DFT results

[r2SCAN] Hf2PtNiSi4 [Pm], -0.75% biaxial strain in the (001) plane: maximum first-shell bond length around hafnium = 3.638 Å, ε_⊥ (normal to the (001) plane) = 0.947 %